With r²SCAN+U, we obtain for CuCrF<sub>6</sub> in #148 a vib. entropy (50 K) of 7.2 J/(mol K), a vib. entropy (100 K) of 34.4 J/(mol K), a vib. entropy (200 K) of 102.4 J/(mol K), a vib. entropy (298 K) of 160.8 J/(mol K), a vib. entropy (600 K) of 284.8 J/(mol K) and a vib. entropy (1000 K) of 383.2 J/(mol K).
With DFT-r2SCAN, we obtain for CaN in #12 a vib. entropy (50 K) of 1.8 J/(mol K), a vib. entropy (100 K) of 9.4 J/(mol K), a vib. entropy (200 K) of 28.2 J/(mol K), a vib. entropy (298 K) of 43.6 J/(mol K), a vib. entropy (600 K) of 74.6 J/(mol K) and a vib. entropy (1000 K) of 99.0 J/(mol K).